Simulation summary

When La3MgO in Pm-3m is calculated with DFT-r2SCAN, the unit-cell volume (Z = 1) is 134.3 Å³ and the volume per atom is 26.87 Å³.

When Ni2Cu3 in R-3m, No. 166 is calculated with EAM (force field), the unit-cell volume (hexagonal axes) is 171.7 Å³ and the number of atoms in the cell is 15.

We ran DFT-PBE on TiCoP in Pnma, No. 62 and found that its unit-cell volume (12 atoms) is 146.5 Å³.

When InSb3S6 in Cmc21 is calculated with HSE06+D3, the unit-cell volume is 973.6 Å³ and the number of atoms in the cell is 40.